Calculations on BaAc2Ge2O8 (R-3m) with r2SCAN yield a cell volume V (hexagonal axes) of 578.4 Å³, a number of atoms in the cell of 39 and a volume per atom of 14.83 Å³.
Calculations on CrCuOS (Pm) with PBEsol yield a cell volume V of 100.5 Å³ and a number of formula units Z of 2.
With CHGNet 0.3.0 (machine-learned potential), we obtain for FeCrNa₂F₆ (C2/m) a cell volume V (20 atoms) of 248.9 Å³ and a volume per atom of 12.45 Å³.
With r2SCAN+D3(BJ), we obtain for NbCsNa₂O₄ (I4̄2m) a cell volume V (16 atoms) of 281.0 Å³ and a volume per atom of 17.56 Å³.
With PBEsol, we obtain for GeSnSi₄N₈ (Pm) a cell volume V (14 atoms) of 162.6 Å³ and a volume per atom of 11.61 Å³.
With SevenNet-0 (machine-learned potential), we obtain for MgCuRbF₄ (P4/mmm) a cell volume V of 116.7 Å³ and a number of formula units Z of 1.
Calculations on cubic double perovskite InSr₂SbO₆ with r2SCAN yield a cell volume V (40 atoms) of 540.4 Å³ and a volume per atom of 13.51 Å³.
Calculations on InN with PET-MAD-S 1.6 (machine-learned potential) yield a cell volume V (4 atoms) of 62.18 Å³.
Calculations on Fe2NiAl (P4/mmm) with r2SCAN yield a cell volume V of 47.28 Å³ and a number of formula units Z of 1.
With MACE-MPA-0 (machine-learned potential), we obtain for BiY₂O₂ (I4/mmm) a cell volume V of 205.4 Å³, a number of atoms in the cell of 10 and a volume per atom of 20.54 Å³.
With optB88-vdW, we obtain for TlCuHfSe3 (Cmcm) a cell volume V (24 atoms) of 578.9 Å³.
With PBEsol, we obtain for GaTi₄SiC₂ (P6̄m2) a cell volume V of 103.7 Å³, a number of formula units Z of 1 and a volume per atom of 12.96 Å³.